compound & symmetry & method & unit cell volume (hexagonal axes) [Å³] & number of atoms in the cell \\
\hline
MgHf2Pt4Zn & R-3m & r2SCAN & 399.4 & 24 \\